Simulation summary

compound	space group	functional	unit-cell volume [Å³]	number of atoms in the cell
ordered Mg<sub>0.25</sub>Cd<sub>0.25</sub>Hg<sub>0.25</sub>Zn<sub>0.25</sub>Te	Pm	r2SCAN+D3(BJ)	260.5	8